Calculated properties

Task: estimate the phonons alone in r2SCAN, at 300 K result for Pd$_{3}$Au$_{2}$Cd (P$\bar{3}$m1, trigonal).
Answer: electron mean free path λ at 300 K (r2SCAN) 45.9 nm

Q: What does phonons alone in r2SCAN, at 300 K give for AuBi$_{2}$ (Pa$\bar{3}$, cubic)?
A: The electron mean free path λ at 300 K (r2SCAN) is 6.1 nm.

Q: What does phonons alone in r2SCAN, at 300 K give for Zr$_{2}$B$_{2}$N (P$\bar{6}$m2, hexagonal)?
A: The electron mean free path λ at 300 K (r2SCAN) is 8.9 nm.